{"compound": "BaAg2SnSeS3", "space_group": "P1", "system": "F substituting for S, site 1a at 0.56 0.65 0.48", "method": "r2SCAN+rVV10 with HSE06 band edges", "(+/−) level relative to the valence band maximum [eV]": 0.25, "(+/−) level's depth below the conduction band minimum [eV]": 0.96}
{"compound": "TiSnO3", "space_group": "P2_1/m", "system": "In substituting for Sn", "method": "DD-RSH-CAM", "(+/0) level relative to the valence band maximum [eV]": 1.59, "(+/0) level's depth below the conduction band minimum [eV]": 2.12, "(0/−) level relative to the valence band maximum [eV]": 1.62, "(0/−) level's depth below the conduction band minimum [eV]": 2.09}
{"compound": "CsKZrS3", "space_group": "C2/c", "system": "Ba substituting for Cs", "method": "r2SCAN+rVV10 with HSE06 band edges", "remark": "further charges may be stable", "(+/0) level relative to the valence band maximum [eV]": 2.25, "(+/0) level's depth below the conduction band minimum [eV]": 0.75}
{"compound": "Mg2CdSeS2", "space_group": "Cmc2_1", "system": "S-site vacancy", "method": "r2SCAN+rVV10 with HSE06 band edges", "remark": "further charges may be stable", "(2+/0) level relative to the valence band maximum [eV]": 1.66, "(2+/0) level's depth below the conduction band minimum [eV]": 1.78}